Simulation summary

r2SCAN+rVV10 gives monolayer PbI2 supported on Al (110) a unrelaxed work of separation of 0.268 J/m², a spacing of 3.20 Å, a work function of the contact of 4.052 eV and a change of vacuum level on adding the sheet of -0.062 eV.

mTASK gives Cd2HgZn3Te6 (P3m1) a hole mass (harmonic mean over directions) of 0.280 m_e.